crystal, symmetry, case, theory, "four-phonon scattering fraction for heat-carrying phonons at 300 K (BTE, PBEsol) [%]", PBEsol BTE phonon MFP at 50% thermal conductivity accumulation at 300 K [nm]
SrTh2N2F4, I4/mmm, temperature: 300, DFT (PBEsol), 8, 17.8